rock-salt TaC (space group Fm-3m), dilute H solute by r²SCAN => E$_{sol}$(H_C) 0.37 eV, E$_{sol}$(H_C) at the solubility limit 0.61 eV, relaxation volume of H on the C site -2.1 Å3